DFT results

When Ge1 S1 Se1 [P2] is calculated with r2SCAN+D3(BJ), the unit cell volume (Z = 1) is 72.74 Å³ and the volume per atom is 24.25 Å³.
When Br2 Ca2 Te1 [P-3m1] is calculated with r2SCAN+rVV10, the unit cell volume (Z = 1) is 160.9 Å³.
We ran r²SCAN on K1 P2 Rb1 Zn2 [P-3m1] and found that its unit cell volume is 150.8 Å³ and its number of atoms in the cell is 6.
When CuBSTe [I212121] is calculated with HSE03+SOC, the conventional cell volume (16 atoms) is 284.0 Å³ and the volume per atom is 17.75 Å³.
We ran r²SCAN on Ag1 Al1 Te4 Zn2 [I-42m] and found that its conventional cell volume is 474.2 Å³ and its number of formula units Z is 2.
We ran GGA-PBEsol on TaCr2 [P63/mmc] and found that its unit cell volume (12 atoms) is 161.3 Å³.
We ran r2SCAN+rVV10 on Ga1 Li1 P2 S6 [P312] and found that its unit cell volume (10 atoms) is 198.3 Å³.
We ran r²SCAN on K2 S1 Se1 Sn1 [Pnma] and found that its unit cell volume is 660.8 Å³ and its number of atoms in the cell is 20.
When NiAs-type aluminum phosphide is calculated with SevenNet-0 (machine-learned potential), the volume of the unit cell (Z = 2) is 66.50 Å³ and the volume per atom is 16.62 Å³.
We ran PET-OMat-S (machine-learned potential) on fcc Fe [Fm-3m] (remark: not the ground state) and found that its conventional cell volume (4 atoms) is 41.33 Å³.
We ran MACE-MPA-0 (machine-learned potential) on zirconium titanate [Pmma] and found that its cell volume V (24 atoms) is 289.6 Å³.
We ran DFT-LDA on Hf1 Zn1 [Pm-3m] and found that its unit cell volume (Z = 1) is 33.40 Å³.
When Cu1 V3 [Cmmm] is calculated with r²SCAN, the unit-cell volume (8 atoms) is 102.1 Å³.
When Ag6 Cs1 Rb1 S3 Te1 [Cm] is calculated with HISS+SOC, the volume of the unit cell is 809.7 Å³ and the number of formula units Z is 2.
When Al1 Nb1 [R-3m] is calculated with GGA-PBE, the volume of the unit cell (hexagonal axes) is 104.3 Å³, the number of formula units Z is 3 and the volume per atom is 17.38 Å³.
When Ba3Zn2Sn3 [Cmcm] is calculated with r²SCAN, the conventional cell volume (Z = 4) is 1078 Å³.